La2C2S in C2/c by r²SCAN -> E_hull 35 meV per atom, cohesion energy 6.41 eV per atom, DOS at EF 0.30 per eV per atom, unrenormalised electronic heat capacity coefficient 3.55 mJ/(mol K²), ρ 5.33 g/cm3
amorphous Al61La25Ti14 oxide by r2SCAN+rVV10 (remark: a learned potential made the glass) -> S_vib(300 K) 2.08 k_B per atom, zero point energy EZP 78.7 meV per atom
La2PtAl3 in R-3m by r²SCAN -> E_hull 50 meV per atom, cohesion energy 4.84 eV per atom, DOS at EF 0.46 per eV per atom, unrenormalised electronic heat capacity coefficient 6.54 mJ/(mol K²), ρ 7.24 g/cm3, energy of formation including the spin-orbit interaction -0.778 eV per atom
BiLa5Sb4 in #166 by r2SCAN+rVV10 -> E_hull 0.0 meV per atom, cohesion energy 4.96 eV per atom, DOS at EF 0.08 per eV per atom, unrenormalised electronic heat capacity coefficient 1.8 mJ/(mol K²), ρ 6.57 g/cm3, energy of formation including the spin-orbit interaction -1.480 eV per atom
PuS2 in P4/nmm by r²SCAN -> E_hull 66 meV per atom, cohesion energy 4.82 eV per atom, DOS at EF 0.34 per eV per atom, unrenormalised electronic heat capacity coefficient 2.40 mJ/(mol K²), ρ 8.28 g/cm3, energy of formation including the spin-orbit interaction -1.750 eV per atom; vs measured: PuS2 (phase not stated): density = 7.97 g/cm³ (pycnometry)
CrO6SmTe in #163 by r2SCAN, quasi-harmonic to first order, at constant pressure, with the electrons' part, if any -> heat capacity at constant pressure at 300 K (r2SCAN) 165.6 J/(mol K)
Ce2HfLiS5 in #36 by r²SCAN -> E_hull 43 meV per atom, cohesion energy 5.48 eV per atom, DOS at EF 0.44 per eV per atom, unrenormalised electronic heat capacity coefficient 9.27 mJ/(mol K²), ρ 5.51 g/cm3, energy of formation including the spin-orbit interaction -2.067 eV per atom
Fe3GaGe2 in #191 by r²SCAN -> E_hull 1 meV per atom, cohesion energy 4.18 eV per atom, DOS at EF 0.30 per eV per atom, unrenormalised electronic heat capacity coefficient 4.26 mJ/(mol K²), ρ 7.29 g/cm3
Cl6Hg3U in #15 by r2SCAN+rVV10 -> E_hull 40 meV per atom, cohesion energy 2.97 eV per atom, DOS at EF 0.04 per eV per atom, unrenormalised electronic heat capacity coefficient 0.9 mJ/(mol K²), ρ 5.65 g/cm3, energy of formation including the spin-orbit interaction -1.363 eV per atom
NiNb in P21/m by PBEsol+DMFT -> γel 6.556 mJ/(mol K²)
O20Sn9Ti in #12 by r²SCAN -> constant-volume heat capacity (Cv, 50 K) 63 J/(mol K), constant-volume heat capacity (Cv, 100 K) 207 J/(mol K), constant-volume heat capacity (Cv, 200 K) 426 J/(mol K), constant-volume heat capacity (Cv, 298 K) 552 J/(mol K), constant-volume heat capacity (Cv, 600 K) 687 J/(mol K), constant-volume heat capacity (Cv, 1000 K) 726 J/(mol K)
BRu2Sn2Sr in #123 by r²SCAN -> E_hull 34 meV per atom, cohesion energy 4.91 eV per atom, DOS at EF 0.33 per eV per atom, unrenormalised electronic heat capacity coefficient 4.62 mJ/(mol K²), ρ 7.79 g/cm3, energy of formation including the spin-orbit interaction -0.393 eV per atom